DFT results

r²SCAN run on Rb2ClI [P4/mmm] finished: conventional cell volume = 147.4 Å³, number of atoms in the cell = 4, volume per atom = 36.86 Å³
LDA run on zinc-blende aluminum antimonide finished: conventional cell volume = 229.6 Å³, number of formula units Z = 4